With r2SCAN + spin-orbit coupling, we obtain for tetragonal Hf$_4$CrZn$_3$ in #123 a μ$_{orb}$ of Cr (spins ∥ c) of -0.063 μB and a m$_{orb}$(Cr) for M ∥ a of -0.066 μB.